First-principles data

Crystal; Space group; Case; Theory; Remark; Result; experiment
rubidium sodium lithium telluride Rb2NaLiTe2; P-4m2; -; DFT-r2SCAN; -; energy of formation -1.23 eV per atom; -
Sc-Au-Ga compound Sc3Au4Ga2; C2/m; -; DFT-r2SCAN; -; "interband ε2 (3 eV) 12; interband ε2 (5 eV) 8.6"; -
Ge3MoSiW; Amm2; -; DFT-PBEsol; -; density of states within about 0.4 eV of the Fermi level 0.227 states/eV per atom; -
SrYAgSeS2; Cmcm; -; r2SCAN with spin–orbit coupling; -; "valence spin splitting 0.00 meV; valence spin splitting coefficient α 0.00 eV Å; conduction spin splitting 0.00 meV; conduction spin splitting coefficient α 0.00 eV Å"; -
cesium bismuth sulfide CsBi2S4; P-1; -; r2SCAN+rVV10; -; "nearest neighbours (S–S) 2.09 Å; nearest neighbours (Bi–S) 2.57 Å; nearest neighbours (Cs–S) 3.44 Å"; -
V-Cr compound VCr3; Cmcm; -; DFT-r2SCAN; -; mean interband ε2 from 800 to 2500 nm 13; -
Ta-Mn-Al compound Ta4Mn5Al; P4/mmm; -; r2SCAN with spin–orbit coupling; -; spin magnetisation 0.46 T; -
In7IrVO8; F-43m; -; r2SCAN+U and HSE06; -; "largest longitudinal e 0.47 C/m²; largest longitudinal d 6.5 pC/N; largest shear d 11.3 pC/N; size of hydrostatic d 0.0 pC/N; largest longitudinal g 39.8 mV m/N; largest thickness coupling k2 0.8 %"; -
bismuth tantalum oxide BiTaO4; Pnna; -; DFT-HSE06; -; calculated band gap 4.46 eV; BiTaO4 (phase not stated): band gap = 2.6 eV
Ca3Cu2O14Si4; C2/c; -; DFT-r2SCAN; -; calculated band gap 0.81 eV; -
Y2Hf2N3; C2/m; -; DFT-r2SCAN; -; energy of formation -1.67 eV per atom; -
Mn-Co compound MnCo; Pmma; +1% isotropic strain within the (001) plane; DFT-PBEsol; without LO-TO splitting; top optical phonon 304 cm⁻¹; -
Sc2MgRh2; Immm; -; DFT-r2SCAN; -; "permittivity at 633 nm (ε1) 4.0; permittivity at 633 nm (ε2) 19"; -
Sr-Ga-Sn compound SrGaSn; P6_3/mmc; -; HSE06 with spin–orbit coupling; -; "undoped Seebeck coefficient (a, 300 K) -1 μV/K; undoped Seebeck coefficient (a, 600 K) -10 μV/K; undoped Seebeck coefficient (a, 900 K) -23 μV/K; undoped Seebeck coefficient (c, 300 K) -8 μV/K; undoped Seebeck coefficient (c, 600 K) -21 μV/K; undoped Seebeck coefficient (c, 900 K) -31 μV/K"; -
aluminum chloride AlCl3; C2/m; -; BEEF-vdW, with its ensemble's spread; -; energy of formation -1.64 eV per atom; formation enthalpy = -704 kJ/mol (monoclinic, 298.15 K)
copper magnesium aluminum sulfide CuMg2AlS4; Pmn2_1; -; DFT-r2SCAN; -; volume 20.4 Å³ per atom; -
amorphous HfAl2O5; -; Be on Al's site, mean over sites; DFT-HSE06; "this method failed its lab check; a learned potential made the glass"; "transition level above valence band (0/-1) 1.00 eV; transition level below conduction band (0/-1) 4.73 eV"; -
Cs2TeO3; P321; -; r2SCAN+rVV10; -; "electrons per atom (filled shells, O 2p) 5.1; band centre from the valence band top (filled shells, O 2p) -1.52 eV"; -
K4Al2Nb11O20F; I4/mmm; -; DFT-r2SCAN; -; "electrons per atom (filled shells, K 3p) 6.0; band centre from the valence band top (filled shells, K 3p) -14.27 eV; electrons per atom (filled shells, Al 3p) 0.6; band centre from the valence band top (filled shells, Al 3p) -6.30 eV; electrons per atom (filled shells, Nb 4d) 3.3; band centre from the valence band top (filled shells, Nb 4d) -3.25 eV"; -
scheelite-type O4ScV; I4_1/a; N dopant on an O site, growth conditions giving the lowest defect formation energy; r2SCAN with HSE06 band edges; further charges may be stable; "formation energy with Fermi level at valence band top (charge +3) -1.71 eV; formation energy with Fermi level at valence band top (charge +1) 1.73 eV; formation energy with Fermi level at valence band top (charge 0) 3.70 eV; formation energy with Fermi level at valence band top (charge -1) 5.54 eV"; -
Cu2GeTe3(010) [Imm2]/Y3Al5O12(110) [Ia-3d] interface; -; -; r2SCAN+rVV10 with HSE06 band edges; this method failed a lab check: a barrier's change between two metals on one substrate; "electron barrier 3.24 eV; hole barrier 3.01 eV"; -
yttrium gallium selenide Y6GaSe4; Cmcm; -; r2SCAN+rVV10; -; "nearest neighbours (Y–Se) 2.79 Å; nearest neighbours (Y–Ga) 2.94 Å"; -
rubidium thallium molybdenum bromide RbTlMoBr6; P-31c; -; r2SCAN+U+rVV10; -; "electron density of states mass 1.8 m_e; effective density of conduction states at 300 K 6.3e+19 per cm³; distance to the next conduction band of its spin 0.00 eV; distance to the conduction bottom of the other spin 2.78 eV; hole mass 15 m_e; hole density of states mass 12 m_e"; -
V2Cu; Fmmm; -; r2SCAN+SOC; without LO-TO splitting; top optical phonon 310 cm⁻¹; -
SrBe3O4; P-62c; Li on Sr's site; DFT-HSE06; further charges may be stable; "transition level above valence band (+1/0) 0.34 eV; transition level below conduction band (+1/0) 5.39 eV; transition level above valence band (0/-1) 0.91 eV; transition level below conduction band (0/-1) 4.81 eV"; -
Cr3Co4Zn; R-3m; -; MACE-MPA-0 (machine-learned potential); -; lowest optical phonon at the zone centre (negative if imaginary) 103.2 cm⁻¹; -
zinc indium gallium oxide ZnInGaO4; R3m; Sb dopant on a Ga site, growth conditions giving the lowest defect formation energy; r2SCAN with HSE06 band edges; -; "formation energy with Fermi level at valence band top (charge +2) -3.37 eV; formation energy with Fermi level at valence band top (charge 0) 1.79 eV"; -
vivianite (Fe3(PO4)2·8H2O); -; (010) face, terminated by 2 H over 2 O and 2 H, from the bulk band edges; DFT-HSE06; -; surface ionization energy 4.50 eV; -
Rh-Pt-Au-Bi compound RhPtAu2Bi6; P2_1/c; -; r2SCAN+rVV10; -; "electrons per atom (filled shells, Bi 6s) 1.9; band centre from the Fermi level (filled shells, Bi 6s) -11.04 eV; electrons per atom (filled shells, Bi 6p) 3.1; band centre from the Fermi level (filled shells, Bi 6p) -3.26 eV"; -
MnAu2(CN)8·8H2O; P-1; -; r2SCAN+rVV10; -; "nearest neighbours (O–H) 0.97 Å; nearest neighbours (C–N) 1.15 Å; nearest neighbours (Au–C) 1.99 Å; nearest neighbours (Mn–O) 2.14 Å"; -
C16H8MnN10O4; P21/c; -; r2SCAN+rVV10; -; mean spins with what they induce (Mn) 5 μB; -
non-crystalline AsTeSe3; -; -; r2SCAN+rVV10; "a learned potential made the glass; its conductivities tend to be high"; "Cahill-Pohl minimum thermal conductivity at 300 K 0.25 W/(m K); Cahill-Pohl minimum thermal conductivity at high temperature 0.25 W/(m K); longitudinal speed of sound 2.16 km/s; transverse speed of sound 1.12 km/s"; -